Simulation summary

| formula | method | remark | p-SBH [eV] |
|---|---|---|---|
| largely disordered ZnZr in contact with amorphous zirconia | r2SCAN with HSE06 band edges | a learned potential made the glass; doubtful | 4.251 |